Computed values

With r2SCAN+rVV10, we obtain for La6As3P2S (C2/m) a single-crystal elastic constant C44 of 73.0 GPa, a single-crystal elastic constant C55 of 39.2 GPa, a single-crystal elastic constant C66 of 35.7 GPa, a single-crystal elastic constant C15 of 17.6 GPa, a single-crystal elastic constant C25 of -9.2 GPa and a single-crystal elastic constant C35 of -7.5 GPa.

Calculations on MnFeF5 (C2/c) with r2SCAN+U yield a single-crystal elastic constant C11 of 187 GPa, a single-crystal elastic constant C12 of 22.3 GPa, a single-crystal elastic constant C13 of 63.6 GPa, a single-crystal elastic constant C22 of 154 GPa, a single-crystal elastic constant C23 of 55.3 GPa and a single-crystal elastic constant C33 of 129 GPa.

With r2SCAN meta-GGA, we obtain for Rh3IrGe4 (Pm) a single-crystal elastic constant C46 of 0.5 GPa.

With r2SCAN meta-GGA, we obtain for SnO2 (Pbcn) a single-crystal elastic constant C11 of 245 GPa, a single-crystal elastic constant C12 of 160 GPa, a single-crystal elastic constant C13 of 147 GPa, a single-crystal elastic constant C22 of 301 GPa, a single-crystal elastic constant C23 of 127 GPa and a single-crystal elastic constant C33 of 358 GPa.

With r2SCAN meta-GGA, we obtain for EuCu2Ge2 (I4/mmm) a single-crystal elastic constant C11 of 171 GPa, a single-crystal elastic constant C12 of 27.5 GPa, a single-crystal elastic constant C13 of 64.1 GPa, a single-crystal elastic constant C33 of 151 GPa, a single-crystal elastic constant C44 of 56.3 GPa and a single-crystal elastic constant C66 of 40.5 GPa.

With r2SCAN meta-GGA, we obtain for TiAgAuIn (I-4m2) a single-crystal elastic constant C11 of 188 GPa, a single-crystal elastic constant C12 of 57.9 GPa, a single-crystal elastic constant C13 of 113 GPa, a single-crystal elastic constant C33 of 124 GPa, a single-crystal elastic constant C44 of 68.9 GPa and a single-crystal elastic constant C66 of 9.7 GPa.

With r2SCAN meta-GGA, we obtain for MnFe (Imma) a single-crystal elastic constant C44 of 116 GPa, a single-crystal elastic constant C55 of 135 GPa and a single-crystal elastic constant C66 of 40.7 GPa.

With r2SCAN meta-GGA, we obtain for NiS2 (Pnnm) a single-crystal elastic constant C44 of 55.0 GPa, a single-crystal elastic constant C55 of 52.0 GPa and a single-crystal elastic constant C66 of 82.1 GPa.

With r2SCAN meta-GGA, we obtain for scheelite-type NaLaMo2O8 (I-4) a single-crystal elastic constant C11 of 124 GPa, a single-crystal elastic constant C12 of 59.4 GPa, a single-crystal elastic constant C13 of 42.6 GPa, a single-crystal elastic constant C33 of 109 GPa, a single-crystal elastic constant C44 of 27.1 GPa and a single-crystal elastic constant C66 of 41.8 GPa.

With r2SCAN meta-GGA, we obtain for Sc3Pt2AuIn3 (P-62m) a single-crystal elastic constant C11 of 202 GPa, a single-crystal elastic constant C12 of 95.0 GPa, a single-crystal elastic constant C13 of 89.8 GPa, a single-crystal elastic constant C33 of 126 GPa and a single-crystal elastic constant C44 of 61.7 GPa.

Calculations on ScPd2Pt (P4/mmm) with r2SCAN meta-GGA yield a single-crystal elastic constant C11 of 245 GPa, a single-crystal elastic constant C12 of 152 GPa, a single-crystal elastic constant C13 of 141 GPa, a single-crystal elastic constant C33 of 245 GPa, a single-crystal elastic constant C44 of 98.4 GPa and a single-crystal elastic constant C66 of 98.8 GPa.

Calculations on La2PtGa2 (C2/m) with r2SCAN meta-GGA yield a single-crystal elastic constant C44 of 26.3 GPa, a single-crystal elastic constant C55 of 31.8 GPa, a single-crystal elastic constant C66 of 16.3 GPa, a single-crystal elastic constant C15 of 7.1 GPa, a single-crystal elastic constant C25 of 6.7 GPa and a single-crystal elastic constant C35 of 8.8 GPa.

With r2SCAN meta-GGA, we obtain for SrCa2SbO6 (P1) a single-crystal elastic constant C11 of 165 GPa, a single-crystal elastic constant C12 of 91.5 GPa, a single-crystal elastic constant C13 of 71.7 GPa, a single-crystal elastic constant C22 of 190 GPa, a single-crystal elastic constant C23 of 65.1 GPa and a single-crystal elastic constant C33 of 131 GPa.

With r2SCAN+U, we obtain for RbMnP2O7 (P21/c) a single-crystal elastic constant C11 of 90.0 GPa, a single-crystal elastic constant C12 of 38.3 GPa, a single-crystal elastic constant C13 of 27.5 GPa, a single-crystal elastic constant C22 of 129 GPa, a single-crystal elastic constant C23 of 28.7 GPa and a single-crystal elastic constant C33 of 111 GPa.

Calculations on IrPTe (Pca21) with r2SCAN meta-GGA yield a single-crystal elastic constant C44 of 91.7 GPa, a single-crystal elastic constant C55 of 98.7 GPa and a single-crystal elastic constant C66 of 94.0 GPa.

With r2SCAN meta-GGA, we obtain for Mg2MnPt9 (P4/mmm) a single-crystal elastic constant C11 of 295 GPa, a single-crystal elastic constant C12 of 171 GPa, a single-crystal elastic constant C13 of 171 GPa, a single-crystal elastic constant C33 of 293 GPa, a single-crystal elastic constant C44 of 110 GPa and a single-crystal elastic constant C66 of 111 GPa.

Calculations on K3ReO2(CN)4 (P-1) with r2SCAN meta-GGA yield a single-crystal elastic constant C24 of -5.9 GPa, a single-crystal elastic constant C25 of 4.2 GPa, a single-crystal elastic constant C26 of 3.7 GPa, a single-crystal elastic constant C34 of -4.4 GPa, a single-crystal elastic constant C35 of 1.0 GPa and a single-crystal elastic constant C36 of -0.1 GPa.

Calculations on VNiAu (I4mm) with r2SCAN meta-GGA (remark: elastically unstable) yield a single-crystal elastic constant C11 of 193 GPa, a single-crystal elastic constant C12 of 197 GPa, a single-crystal elastic constant C13 of 144 GPa, a single-crystal elastic constant C33 of 266 GPa, a single-crystal elastic constant C44 of 99.9 GPa and a single-crystal elastic constant C66 of 146 GPa.

With r2SCAN meta-GGA, we obtain for Sc2Se2S (C2/m) a single-crystal elastic constant C11 of 97.0 GPa, a single-crystal elastic constant C12 of 26.5 GPa, a single-crystal elastic constant C13 of 30.2 GPa, a single-crystal elastic constant C22 of 147 GPa, a single-crystal elastic constant C23 of 33.1 GPa and a single-crystal elastic constant C33 of 89.9 GPa.

With r2SCAN meta-GGA, we obtain for Zr3PN (Cmcm) a single-crystal elastic constant C11 of 311 GPa, a single-crystal elastic constant C12 of 123 GPa, a single-crystal elastic constant C13 of 114 GPa, a single-crystal elastic constant C22 of 251 GPa, a single-crystal elastic constant C23 of 118 GPa and a single-crystal elastic constant C33 of 353 GPa.

Calculations on Mn5Fe(PO4)6 (P1) with r2SCAN+U yield a single-crystal elastic constant C44 of 61.8 GPa, a single-crystal elastic constant C55 of 61.6 GPa, a single-crystal elastic constant C66 of 25.7 GPa, a single-crystal elastic constant C14 of 1.4 GPa, a single-crystal elastic constant C15 of -2.4 GPa and a single-crystal elastic constant C16 of -14.3 GPa.

Calculations on Cs5Nb2S4Cl9 (Immm) with r2SCAN+rVV10 yield a single-crystal elastic constant C44 of 13.6 GPa, a single-crystal elastic constant C55 of 5.8 GPa and a single-crystal elastic constant C66 of 6.3 GPa.

With r2SCAN meta-GGA, we obtain for Y2SiS5 (P21/c) a single-crystal elastic constant C44 of 30.8 GPa, a single-crystal elastic constant C55 of 31.4 GPa, a single-crystal elastic constant C66 of 39.0 GPa, a single-crystal elastic constant C15 of -11.0 GPa, a single-crystal elastic constant C25 of 8.6 GPa and a single-crystal elastic constant C35 of 1.9 GPa.

Calculations on LaMg3As3 (P63/mmc) with r2SCAN+rVV10 yield a single-crystal elastic constant C11 of 115 GPa, a single-crystal elastic constant C12 of 42.9 GPa, a single-crystal elastic constant C13 of 29.3 GPa, a single-crystal elastic constant C33 of 101 GPa and a single-crystal elastic constant C44 of 31.1 GPa.